With WC, we obtain for MnNi2Zn in Pmmm (+3% shear strain between [010] and [100]) a density of states within about 0.2 eV of the Fermi level of 0.449 states/eV per atom, a mean Fermi velocity of 4.435 10⁵ m/s, a spin polarisation near the Fermi level of 4.63 % and a largest spin moment on one atom of 3.330 μB.
Calculations on AuCu3-type LaTl3 with r²SCAN+rVV10 yield a density of states within about 0.2 eV of the Fermi level of 0.514 states/eV per atom and a mean Fermi velocity of 6.635 10⁵ m/s.
Calculations on hexagonal Ti2YN in P6_3/mmc with DFT-PBE yield a density of states within about 0.2 eV of the Fermi level of 1.088 states/eV per atom.
With PBE+SOC, we obtain for AlB2-type HfB2 in P6/mmm (+1.5% shear strain between [1-100] and [11-20]) a density of states within about 0.2 eV of the Fermi level of 0.099 states/eV per atom.
Calculations on hcp strontium with DFT-PBEsol yield a density of states within about 0.2 eV of the Fermi level of 1.340 states/eV per atom, a mean Fermi velocity of 2.519 10⁵ m/s, a Drude plasma energy (mean over directions) of 2.019 eV, a Drude plasma energy (in the basal plane) of 1.878 eV, a Drude plasma energy (along c) of 2.274 eV and a resistivity times mean free path, ρλ (mean over directions) of 32.26 10⁻¹⁶ Ω m².
Calculations on trigonal Hf2TaC3 in P-3m1 with DFT-r2SCAN yield a density of states within about 0.2 eV of the Fermi level of 0.213 states/eV per atom, a shear modulus (Hill average) of 216.1 GPa, a Young's modulus (Hill average) of 514.4 GPa, an elastic constant C11 of 559.2 GPa, an elastic constant C12 of 131.4 GPa and an elastic constant C13 of 139.9 GPa.
Calculations on tetragonal YPd2Si2 in I4/mmm with DFT-PBEsol yield a density of states within about 0.2 eV of the Fermi level of 0.498 states/eV per atom, a Drude plasma energy (mean over directions) of 5.428 eV, a Drude plasma energy (in the basal plane) of 4.620 eV, a Drude plasma energy (along c) of 6.759 eV, a resistivity times mean free path, ρλ (mean over directions) of 11.03 10⁻¹⁶ Ω m² and a resistivity times mean free path, ρλ (in the basal plane) of 14.42 10⁻¹⁶ Ω m².
Calculations on cubic titanium(IV) carbide(001) (17.2 Å film) with DFT-r2SCAN yield a density of states within about 0.2 eV of the Fermi level of 0.112 states/eV per atom.